Calculated properties

## trigonal Cs2Cr(NO3)5 (#154)
r2SCAN+U results
site moments (Cr): 2.45 μB

## hexagonal La3Mg3Ni2Al (#189)
GGA-PBEsol results
net moment: 0.00 μB per atom

## NdAgPb (P63mc), (0001) surface, ending in half a plane of Nd over Ag and, on the other side, ending in half a plane of Nd over Pb
r²SCAN results
mean surface energy: 1.14 J/m²
mean tensile surface stress averaged over directions: -0.2 N/m

## hexagonal LiTbGe (#189)
r²SCAN results
remark: metallic, and in good metals electrons carry most of the heat
bulk over shear modulus: 1.26
longitudinal sound speed: 4.53 km/s
transverse sound speed: 2.81 km/s
mean sound speed: 3.10 km/s
Debye temperature: 337 K
minimum lattice thermal conductivity: 0.75 W/(m K)

## half-Heusler HfIrBi (#216)
r2SCAN+rVV10 results
energy of formation: -0.70 eV per atom

## ZrO2 (111) [Fm-3m] deposited on La2O2Se (0001) [P-3m1]
r2SCAN+rVV10 results
work of separation: 0.951 J/m²
shortest distance across: 2.06 Å
interface dipole: 1.16 eV

## orthorhombic Ca2ZnO3 (#36), zinc self-interstitial (Zn(i)), defect formation energy minimized over growth conditions
r2SCAN with HSE06 band edges results
remark: further charges may be stable
formation energy with Fermi level at valence band top (charge +2): -2.54 eV
formation energy with Fermi level at valence band top (charge +1): 0.28 eV
formation energy with Fermi level at valence band top (charge 0): 3.37 eV

## orthorhombic Ca4SbNTe (#63)
r2SCAN+rVV10 results
quadrupole coupling size (N): 0.739 MHz
highest NQR line (N): 0.563 MHz
field gradient Vzz (Te): -4.31 ×10²¹ V/m²
field gradient's asymmetry (Te): 0.35

## tetragonal Pd4Pt4Sb (#139)
r²SCAN results
field gradient Vzz (Pd): -3.37 ×10²¹ V/m²
quadrupole coupling size (Pd): 53.7 MHz
highest NQR line (Pd): 15.9 MHz
field gradient Vzz (Sb): 2.54 ×10²¹ V/m²
field gradient's asymmetry (Sb): 0.00

## hexagonal Ba5Ga5Sb (#187)
r²SCAN results
wavelength (dip in reflectance): 420 nm
reflectance (dip in reflectance): 45 %

## tetragonal KMgBi (#129)
r2SCAN+rVV10 results
gap slope with pressure: 136 meV/GPa
calculated gap slope with log volume: -3.21 eV
calculated least direct gap slope with log volume: -3.33 eV
hydrostatic bulk modulus: 23.6 GPa

## monoclinic Li4AlCrO6 (#5)
r2SCAN+U results
effective density of valence states at 300 K: 1.3e+20 per cm³
distance to the next valence band of its spin: 0.77 eV
distance to the valence top of the other spin: 0.68 eV

## monoclinic SmPaSe4 (#12)
r2SCAN+rVV10 shifted to the HSE06 gap results
refractive index at 589 nm (nearly perpendicular to the bc plane): 2.55
refractive index at 589 nm (at 5° from c): 3.15
refractive index at 589 nm (along b): 3.15

## trigonal CsNaNpBr6 (#163)
r2SCAN+U results
band centre from the valence band top (filled shells, Br 4p): -1.02 eV

## tetragonal TiFe3Al2 (#123)
GGA-PBEsol results
lowest optical phonon at the zone centre (negative if imaginary): 153.7 cm⁻¹

## orthorhombic Y2FeIr4B4 (#69)
r²SCAN results
elastic constant (C44): 122 GPa
elastic constant (C55): 116 GPa
elastic constant (C66): 117 GPa

## Mo2Mn3Si (R-3m)
r²SCAN results
resistivity times mean free path along worst axis: 23.4 ×10⁻¹⁶ Ω m²

## monoclinic CaIrZn (#12)
r²SCAN results
interband ε2 (0.5 eV): 27
interband ε2 (0.75 eV): 28
interband ε2 (1 eV): 25
interband ε2 (1.25 eV): 22
interband ε2 (1.5 eV): 20
interband ε2 (2 eV): 21

## tetragonal copper cadmium germanium selenide
HSE06 results
onset of strong absorption (10 per μm): 1.877 eV
reflectance at 589 nm: 33.41 %
refractive index at 589 nm: 3.477
extinction coefficient at 589 nm: 0.917
refractive index at 193 nm: 2.140
extinction coefficient at 193 nm: 1.714

## La6MgCu2 (Immm)
r²SCAN results
states at the Fermi level per eV per atom of its element (La 5d): 1.16
states at the Fermi level per eV per atom of its element (La 4f): 0.12
states at the Fermi level per eV per atom of its element (Cu 3d): 0.092

## orthorhombic MgZnO2 (#26), hydrogen interstitial defect (H(i))
HSE06 results
remark: further charges may be stable
transition level above valence band (+1/-1): 3.71 eV
transition level below conduction band (+1/-1): 0.15 eV

## orthorhombic Ti2VSi6 (#21), neutral titanium vacancy (Vac(Ti)), 36-site supercell
r²SCAN results
mean outward shift of the defect site's first shell of neighbours: -0.032 Å
largest shift of a host atom: 0.114 Å

## monoclinic SrAgScS3 (#11)
HSE06 + SOC results
undoped carriers of each sign (900 K): 3.8e+15 per cm³

## monoclinic SbS2 (#12)
r2SCAN+rVV10 results
net moment: 0.00 μB per atom